Calculated properties

Q: What does DFT-r2SCAN give for BaBr₃Rb in R3c, no. 161?
A: The high-frequency dielectric constant is 2.59.

Task: estimate the WC result for ordered Ta₀.₅Nb₀.₅P in Imm2, no. 44 ((010) in-plane biaxial strain of +1%).
Answer: E_strain 3.280 meV per atom and average in-plane stress (σxx + σyy)/2 (tensile > 0) 3.136 GPa